Within r²SCAN, aluminum scandium nitride (AlSc₄N₅) (I4/m) is found to have a volume of the conventional unit cell of 217.9 Å³ and a number of formula units Z of 2.
Ge₃As₄ (P6₃/m) was studied in PBE, where its volume of the conventional unit cell equals 389.3 Å³ and its number of formula units Z equals 2.
Within PBE, PdPo₂ (P3̄m1) is found to have a volume of the conventional unit cell of 84.36 Å³ and a number of formula units Z of 1.
the Sr-Mg-Cd-Al compound Sr₂MgCdAl₈ (Immm) was studied in BEEF-vdW, where its volume of the conventional unit cell equals 544.0 Å³, its number of atoms in the cell equals 24 and its volume per atom equals 22.67 Å³.
Within r²SCAN, GaNb₄Se₄S₄ (F4̄3m) is found to have a volume of the conventional unit cell of 1058 Å³, a number of atoms in the cell of 52 and a volume per atom of 20.34 Å³.
tantalum iridium silicide (Ta₂Ir₅Si) (Pbam) was studied in r²SCAN, where its volume of the conventional unit cell equals 236.0 Å³ and its number of atoms in the cell equals 16.
lanthanum rhodium indium germanide (La₃Rh₂In₃Ge) (P6̄2m) was studied in r²SCAN, where its volume of the conventional unit cell (Z = 1) equals 217.5 Å³.
Ga₂CS (R3m) was studied in PET-MAD-S 1.6 (machine-learned potential), where its volume of the conventional unit cell (hexagonal axes) equals 191.9 Å³ and its number of formula units Z equals 3.
C₁₂Cl₈AuN₅O₃ (C2) was studied in rVV10, where its volume of the conventional unit cell (58 atoms) equals 1030 Å³.
Na₄Li₄HfTiO₈ (P1̄) was studied in r²SCAN, where its volume of the conventional unit cell (18 atoms) equals 204.1 Å³ and its volume per atom equals 11.34 Å³.
silver(I) molybdate (Fd3̄m) was studied in r²SCAN+U+rVV10, where its volume of the conventional unit cell (56 atoms) equals 790.2 Å³.
Within r²SCAN, ScNbCS (R3m) is found to have a volume of the conventional unit cell (hexagonal axes, Z = 3) of 172.6 Å³.
the Ta-Au-Zn compound TaAuZn₂ (Cmmm) was studied in PBEsol, where its volume of the conventional unit cell (Z = 2) equals 123.3 Å³.
Within PBE, lithium niobium oxide (Li₅NbO₅) (C2/m) is found to have a volume of the conventional unit cell of 219.5 Å³ and a number of atoms in the cell of 22.
Within r²SCAN, zirconium tantalum vanadium germanide (ZrTaV₂Ge₂) (P4mm) is found to have a volume of the conventional unit cell of 95.75 Å³ and a number of atoms in the cell of 6.
barium orthogermanate (I4/mmm) was studied in LDA, where its volume of the conventional unit cell (Z = 2) equals 200.3 Å³.
Within MACE-MPA-0 (machine-learned potential), Cd₆SSeTe₄ (Cm) is found to have a volume of the conventional unit cell (Z = 2) of 839.5 Å³ and a volume per atom of 34.98 Å³.
Within r²SCAN+rVV10, CuAl₂SbO₆ (Pnnm) is found to have a volume of the conventional unit cell (20 atoms) of 202.4 Å³ and a volume per atom of 10.12 Å³.
lanthanum palladium oxide (La₃Pd₂O₇) (I4/mmm) was studied in PBEsol, where its volume of the conventional unit cell (Z = 2) equals 323.1 Å³.
elemental silver was studied in PBEsol, where its volume of the conventional unit cell (4 atoms) equals 66.48 Å³.
the Au-Ag compound Au₇Ag₂ (P3̄1m) was studied in r²SCAN, where its volume of the conventional unit cell (Z = 1) equals 156.8 Å³.
Within PBEsol, copper germanium sulfide (Imm2) is found to have a volume of the conventional unit cell of 215.4 Å³ and a number of atoms in the cell of 12.
the Hf-Ti-Pb compound Hf₃TiPb₂ (Fmm2) was studied in rev-vdW-DF2, where its volume of the conventional unit cell equals 552.4 Å³ and its number of formula units Z equals 4.
TaInS2 (P63/mmc) was studied in PET-OMat-S (machine-learned potential), where its volume of the conventional unit cell (Z = 2) equals 171.6 Å³.
defect chalcopyrite mercury indium selenide was studied in PBE, where its volume of the conventional unit cell (14 atoms) equals 416.9 Å³ and its volume per atom equals 29.78 Å³.
Within HSE06+D3, MgPtO₂(OH)₂ (Pm) is found to have a volume of the conventional unit cell of 65.92 Å³ and a number of atoms in the cell of 8.
the Co-Au-Cu-Sn compound CoAu₃Cu₂Sn₆ (C2/m) was studied in r²SCAN, where its volume of the conventional unit cell (24 atoms) equals 487.3 Å³ and its volume per atom equals 20.30 Å³.
cubic SrHfO3 (Pm-3m) was studied in PBEsol, where its volume of the conventional unit cell equals 68.55 Å³ and its number of formula units Z equals 1.
Within rev-vdW-DF2, indium selenide (In₂Se₅) (C2) is found to have a volume of the conventional unit cell (14 atoms) of 397.0 Å³ and a volume per atom of 28.36 Å³.
vanadium iron antimonide (VFeSb) (P6₃/mmc) was studied in LDA (remark: doubtful), where its volume of the conventional unit cell equals 82.94 Å³, its number of formula units Z equals 2 and its volume per atom equals 13.82 Å³.
Within PBE, the Sc-Ni-Ga compound ScNi₂Ga (P6₃/mmc) is found to have a volume of the conventional unit cell of 117.3 Å³ and a number of formula units Z of 2.
the Zr-Pd-Ni-Bi compound Zr₃PdNi₃Bi₄ (Pm) was studied in r²SCAN, where its volume of the conventional unit cell equals 229.7 Å³ and its number of atoms in the cell equals 11.